{"compound": "tetragonal Tc₄RbO₈", "space_group": "I4/m", "system": "u: 3.3, j: 0.41, double counting: following, bands: r2scan, kelvin: 600", "method": "r²SCAN+DMFT at 600 K with U = 3.3 eV and J = 0.41 eV", "spectral weight on magnetic ions normalised to the total at the poorer edge of the DMFT energy gap, assigned 0 if there is no gap or a broad band sets it [%]": 0.00}
{"compound": "rhombohedral MgB₂GeO₆", "space_group": "R3̄", "system": "P = 8 GPa", "method": "DD-PBE0", "calculated minimum direct band gap [eV]": 8.494, "median photon energy hν for optical transitions [eV]": 16.22}
{"compound": "monoclinic HfCeF₇", "space_group": "P2₁", "method": "r²SCAN+U", "energy above hull (E_hull) [meV per atom]": 23, "mass density [g/cm³]": 4.90}
{"compound": "monoclinic NiTa₅", "space_group": "C2/m", "method": "DFT (r2SCAN)", "tantalum 5d occupation number per atom": 4.0, "tantalum 5d band centre (filled states only, Fermi level at zero) [eV]": -2.14, "nickel 3d occupation number per atom": 8.7, "nickel 3d band centre (filled states only, Fermi level at zero) [eV]": -2.33}
{"compound": "BaMgPt2O6", "space_group": "C2221", "method": "DFT (r2SCAN)", "mass density [g/cm³]": 7.16, "energy relative to competing phases [meV per atom]": -25, "cohesive energy E_c [eV per atom]": 4.91}
{"compound": "tetragonal Al₂Ir₂NiMnV₂", "space_group": "P4̄m2", "method": "DFT (r2SCAN)", "imaginary part of the dielectric constant due to interband transitions at 3 eV": 18, "imaginary part of the dielectric constant due to interband transitions at 5 eV": 9.6}
{"compound": "HfV3B4", "space_group": "Pmm2", "method": "DFT (r2SCAN)", "formation energy [eV per atom]": -0.8}
{"compound": "tetragonal Fe₂V₃", "space_group": "P4/mmm", "method": "DFT (r2SCAN)", "plasma frequency ω_p [eV]": 4.31, "square root of the mean-square Fermi velocity [×10⁵ m/s]": 3.38, "resistivity–mean free path product (ρλ) [×10⁻¹⁶ Ω m²]": 9.79, "minimum unscreened plasma frequency [eV]": 3.32, "max. plasma freq. [eV]": 4.73, "resistivity–mean free path product along the best axis [×10⁻¹⁶ Ω m²]": 8.22}
{"compound": "Ca4Bi2Se", "space_group": "Fd-3m", "system": "(310) surface", "method": "DFT (r2SCAN)", "surface IP [eV]": 3.4}
{"compound": "trigonal MoW₂Te₄Se₂", "space_group": "P3m1", "method": "r²SCAN shifted to the HSE06 gap+SOC", "long-wavelength refractive index": 3.72, "optical dielectric constant": 13.8, "optical constant n at 589 nm": 4.17, "zero-frequency electronic birefringence Δn(0)": 0.826, "birefringence at 589 nm": 0.903, "direct optical absorption onset E_onset at 1 μm⁻¹ [eV]": 1.21}
{"compound": "monoclinic CaBa₂B₂S₆", "space_group": "C2/m", "method": "DFT (r2SCAN)", "vibrational Helmholtz free energy at 50 K [meV per atom]": 49, "vibrational Helmholtz free energy at 100 K [meV per atom]": 45, "vibrational Helmholtz free energy at 200 K [meV per atom]": 27, "vibrational Helmholtz free energy at 298 K [meV per atom]": 0.0, "vibrational Helmholtz free energy at 600 K [meV per atom]": -121, "vibrational Helmholtz free energy at 1000 K [meV per atom]": -340}
{"compound": "tetragonal Rh₅Nb₄As₅", "space_group": "I4̄", "method": "DFT (r2SCAN)", "electron effective mass m* [m_0]": 0.60}
{"compound": "orthorhombic BiBaO₂Cl", "space_group": "Cmcm", "system": "electrons", "method": "HSE06+SOC", "maximum S²σ/τ at 300 K [×10¹⁰ W/(m K² s)]": 11, "maximum S²σ/τ at 600 K [×10¹⁰ W/(m K² s)]": 23, "maximum S²σ/τ at 900 K [×10¹⁰ W/(m K² s)]": 32}
{"compound": "rhombohedral Tl₄Y₃Li", "space_group": "R3̄m", "method": "DFT (r2SCAN)", "CIE L*": 83, "redness (a*)": -1, "b*": 2, "C* value in CIELAB color space": 2}
{"compound": "WCoP", "space_group": "Pnma", "system": "dilute Zn solute", "method": "DFT (r2SCAN)", "remark": "it replaces W; with a chemical potential of 0.0 eV for the replaced atom", "solution energy referenced to the solute's elemental chemical potential [eV]": 0.72}
{"compound": "cubic BiLi₂Na", "space_group": "Fm3̄m", "method": "DFT (r2SCAN)", "cell volume per atom [A^3/atom]": 21}
{"compound": "orthorhombic FeYSr₂O₅", "space_group": "Cmc2₁", "system": "at T = 300 K", "method": "r²SCAN+U", "median speed of heat-carrying phonons along the highest-κ direction [km/s]": 2.1, "median τ of heat-carrying phonons along the κ_max direction [ps]": 3.9}
{"compound": "VMnSi", "space_group": "P-62m", "method": "DFT (r2SCAN)", "bulk modulus [GPa]": 143}
{"compound": "BaAl4O7", "space_group": "C2/c", "method": "DFT (r2SCAN)", "bulk modulus [GPa]": 108}
{"compound": "trigonal Zn₆RhNi₂", "space_group": "P3̄m1", "method": "DFT (r2SCAN)", "imaginary part of the dielectric constant due to interband transitions at 3 eV": 10, "imaginary part of the dielectric constant due to interband transitions at 5 eV": 8.7}
{"compound": "AgSnSbSe3", "space_group": "P21/m", "method": "hybrid DFT (HSE06)", "calculated bandgap energy [eV]": 0.9}
{"compound": "monoclinic CrZn₂SbO₆", "space_group": "P2₁/m", "method": "r²SCAN+U", "elastic tensor component C46 [GPa]": -1.7}
{"compound": "interfacial sulfur impurity on silicon lattice sites, TiSi(001) on Si(111)", "system": "1.95×10¹⁴ cm⁻²", "method": "hybrid DFT (HSE06)", "remark": "a lone dopant may differ; an idealized interface; the same calculation in r2SCAN failed its lab check", "Φ_Bn [eV]": 0.23, "barrier height for hole injection from the contact [eV]": 0.92}
{"compound": "tetragonal Tl₂SeBr₆", "space_group": "I4/m", "method": "r²SCAN+rVV10", "m* of holes parallel to the (001) plane [m_0]": 1.0, "hole effective mass along c [m_0]": 2.8}
{"compound": "tetragonal Au₄Sc", "space_group": "I4/m", "system": "+1.6% axial strain in the [110] direction", "method": "PET-OMat-S (machine-learned potential)", "cell volume per atom [A^3/atom]": 18}
{"compound": "Sr4Ga(CN2)N3", "space_group": "P21/c", "method": "DFT (r2SCAN)", "calculated bandgap energy [eV]": 1.9}
{"compound": "orthorhombic KRbBr₂F₂", "space_group": "Cmcm", "system": "(100) plane strained biaxially by +3%", "method": "PBEsol+D3(BJ)", "E_strained − E_unstrained [meV per atom]": 8.720, "mean biaxial stress (tension positive) [GPa]": 1.821}
{"compound": "rhombohedral CrBe₂TlF₈", "space_group": "R3̄", "method": "r²SCAN+U", "electron effective mass m* [m_0]": 47.00}
{"compound": "tetragonal Pt₅Ni₃", "space_group": "P4/mmm", "method": "DFT (r2SCAN)", "absolute value of the spin moment μ_S at the Ni site (SOC included) [μB]": 1.01, "absolute value of the spin moment μ_S at the Pt site (SOC included) [μB]": 0.34, "total spin moment M_spin with spin–orbit coupling (SOC) [μB per formula unit]": 4.51}
{"compound": "hexagonal ordered SrTe₀.₅S₀.₅", "space_group": "P6₃/mmc", "method": "r²SCAN+rVV10", "EFG V_zz (Sr) [×10²¹ V/m²]": -0.28, "asymmetry parameter of the electric field gradient at Sr": 0.00, "size of the Sr NMR quadrupolar coupling C_Q [MHz]": 2.07, "position of the highest-frequency peak in the strontium NQR spectrum [MHz]": 0.344, "EFG V_zz (Te) [×10²¹ V/m²]": 7.96, "asymmetry parameter of the electric field gradient at Te": 0.00}
{"compound": "4H-SiC", "space_group": "P63mc", "system": "S on C's site next to a vacancy of Si", "method": "hybrid DFT (HSE06)", "remark": "S_C–v_Si can rearrange into a lower defect", "charge-state transition level (+/0) referenced to the VBM [eV]": 1.34, "charge-state transition level (+/0) under the CBM [eV]": 1.80, "charge-state transition level (0/-) referenced to the VBM [eV]": 1.81, "charge-state transition level (0/-) under the CBM [eV]": 1.33, "charge-state transition level (-/2-) referenced to the VBM [eV]": 2.26, "charge-state transition level (-/2-) under the CBM [eV]": 0.88}
{"compound": "cubic Zn₂CuRh", "space_group": "Fm3̄m", "system": "(1 1 0) slab", "method": "DFT (r2SCAN)", "work function φ [eV]": 4.7}